First-principles data

Calculations on O1 Ta6 (space group #12) (at 5 gigapascals) with MACE-MPA-0 (machine-learned potential) (remark: without LO-TO splitting) yield a top optical phonon of 550 cm⁻¹. Calculations on Bi1 Ca2 N1 Sn1 (space group #123) with r²SCAN yield a reflectance (450 nm) of 52 %, a reflectance (550 nm) of 52 %, a reflectance (633 nm) of 56 % and a reflectance (650 nm) of 56 %. Calculations on Cr1 Ta5 W4 (space group #123) with r²SCAN yield a net moment of 0.08 μB per atom. Calculations on tin selenide (SnSe) (space group #42) (at 1 gigapascals) with r2SCAN+rVV10 yield a lowest optical phonon at the zone centre (negative if imaginary) of 21.17 cm⁻¹. Calculations on MgAuO2 (space group Cmmm) (at 300 K) with r²SCAN yield a frequency below which heat is carried in 100 nm grains (50%) of 104 cm-1 and a frequency below which heat is carried in 100 nm grains (90%) of 281 cm-1. Calculations on Ir3 Mg5 (space group #65) with r²SCAN yield a mean Bader basin volume (Mg) of 5.5 Å³ and a mean Bader basin volume (Ir) of 32.6 Å³. With r2SCAN+rVV10, we obtain for YP (100) on HgCdTe2 (001) [zincblende (100)] a shortest distance across of 2.60 Å and an interface dipole of -0.615 eV. Calculations on Hf2 Sc3 (space group #15) with r²SCAN yield a mean Bader basin volume (Sc) of 14.8 Å³ and a mean Bader basin volume (Hf) of 36.5 Å³.